{"formula": "Ga₄SnO₈ (gallium tin oxide)", "sg": "#12", "xc": "DFT-r2SCAN", "remark": "the crystal is unstable", "energy given off on taking up solid Ni [eV per Ni atom]": 0.09}